At the a dielectric-dependent hybrid + spin-orbit coupling level, PbZr0.5Hf0.5O3/LaScO3 on LaScO3(001) (remark: this method failed a lab check: barrier for electrons) shows a conduction band offset (LaScO3 relative to PbZr0.5Hf0.5O3) of 1.872 eV.

At the DFT-r2SCAN level, AgMoTeO6 (P-31c) shows a modulus of elasticity in shear of 22.0 GPa, a Young's modulus E of 60.3 GPa, a Poisson ratio of 0.37, a calculated density of 5.87 g cm⁻³, a bulk modulus of 56.7 GPa and an AU of 4.9.

According to r2SCAN with HSE06 band edges, Al at the Si position in BaY2Si2O7F2 (P-1, triclinic) (2i Wyckoff site with reduced coordinates (0.27, 0.93, 0.22)) (remark: further charges may be stable) has a no-phonon line energy for electron trapping by the defect in charge state 0 of 5.48 eV, a relaxation energy E_rel (electron capture, initial charge 0) of 1.61 eV, a mean phonon energy Eph for capture of an electron by the 0 charge state of 60 meV, a lower limit of the Huang-Rhys parameter for electron capture at q = 0 of 27.0, a classical energy barrier to non-radiative electron capture by the defect in charge state 0 of 2.32 eV and a free-to-bound emission peak (radiative electron capture, initial q = 0) of 3.87 eV.

According to DFT-r2SCAN, Co7NiP4 (Pm, monoclinic) has a net magnetization of 0.0 μB/atom.

According to r2SCAN+rVV10, BaThSbS (P4/nmm, tetragonal) has a mean atomic volume of 32 Å³/atom.

At the r2SCAN+rVV10 level, amorphous Si0.88Al0.12O0.496N0.963 (remark: a learned potential made the glass) shows a dielectric constant (electronic part) of 3.53 and an ε(0) of 7.43.

At the DFT-r2SCAN level, stannite copper zinc germanium sulfide shows a softest optical mode frequency at q = 0 (negative if unstable) of 82.55 cm⁻¹, an average κL at 300 K of 9.402 W/(m K), a phonon thermal conductivity perpendicular to the c-axis at 300 K of 9.732 W/(m K), a c-axis phonon thermal conductivity κph at T = 300 K of 8.743 W/(m K) and an orientation-averaged phonon thermal conductivity at 300 K for isotopically pure material of 9.516 W/(m K).

At the r2SCAN+rVV10 level, Tl2ThAs2O6 (C2/m, monoclinic) shows an effective electron mass in the b direction of 0.57 m_e, an electron effective mass in a direction tilted 2 degrees from the c axis of 1.2 m_e and an electron mass in a direction 2° away from the perpendicular to the b–c plane of 1.7 m_e.

According to r2SCAN+rVV10, orthorhombic LaRh(111) grown on rock-salt MgO(100), lattice match 2 has a minimum atom–atom distance between film and substrate of 2.55 angstrom and an interface dipole potential step ΔV of 1.15 eV.

At the DFT-r2SCAN level, NbGa2Al (I-4m2, tetragonal) shows a Nb 4d partial density of states at the Fermi level per eV per Nb atom of 0.39, a Ga 4s partial density of states at the Fermi level per eV per Ga atom of 0.001, a Ga 4p partial density of states at the Fermi level per eV per Ga atom of 0.023 and an Al 3p partial density of states at the Fermi level per eV per Al atom of 0.022.

According to DFT-PBEsol, Ag4Zn2Si2Se7S (P1, triclinic) (remark: doubtful) has a relative permittivity εr (electronic contribution, averaged over directions) of 8.161 and a static refractive index n(0) averaged over directions of 2.857.

At the DFT-r2SCAN level, ErMo2SbO9 (C2/c) shows a minimum Mo–O interatomic distance of 1.73 angstrom, a minimum Sb–O interatomic distance of 1.99 angstrom and a minimum Er–O interatomic distance of 2.27 angstrom.

According to DFT-r2SCAN, Y8Pd2Au (C2/m, monoclinic) has an average Bader volume of Y of 21.9 Å^3, an average Bader volume of Pd of 39.4 Å^3 and an average Bader volume of Au of 44.2 Å^3.

At the DFT (LDA) level, Hf4MoGa (P4/mcc) (remark: doubtful: it includes the strain energy of another functional's geometry) shows an enthalpy of formation of -0.2 eV atom⁻¹.

According to r2SCAN+U, CrTi2O5 (P-1, triclinic) has a calculated density of 4.48 g cm⁻³ and a ΔE vs. competing phases of -1 meV/atom.

At the r2SCAN+U level, V2O3F (C2, monoclinic) shows an E_VBM − E_VBM(opposite spin) of 1.81 eV and an E_CBM(opposite spin) − E_CBM of 1.17 eV.